| Crystal | Symmetry | Theory | Result |
|---|---|---|---|
| Sc2Ge2Te5 | Cm | r2SCAN+rVV10 | cell volume V (108 atoms) 3093 Å³ |
| InGa3As2Sb2 | R3m | PET-MAD-S 1.6 (machine-learned potential) | cell volume V (hexagonal axes) 654.8 Å³; number of formula units Z 3 |